Simulation summary

| Formula | Space group | Case | Theory | Hole mobility along the stress direction at 300 K [cm² V⁻¹ s⁻¹] |
|---|---|---|---|---|
| Al₂PBi | I-42d | uniaxial strain ∥ [001]: -1.5% | PBEsol on HSE06 bands with spin–orbit coupling | 753.3 |